DFT results

(010)-oriented Ni3Mo2O11Se surface (space group P-1, #2), outermost layer a half-occupied layer of O, subsurface Se, from the bulk band edges
functional: HSE06
surface electron affinity: 4.66 eV